compound; symmetry; method; intraband plasma frequency ωp (E ∥ c) [eV]; product of resistivity and electron mean free path, averaged over directions [10⁻¹⁶ Ω m²]; (ρλ)_ab [10⁻¹⁶ Ω m²]; ρ0 × λ (∥ c) [10⁻¹⁶ Ω m²]; Poisson's ratio (Hill); longitudinal wave velocity of the polycrystalline aggregate [km s⁻¹]
tetragonal HfTi2Zn; P4/mmm, No. 123; DFT-PBEsol; 3.072; 9.277; 7.621; 16.41; 0.315; 4.675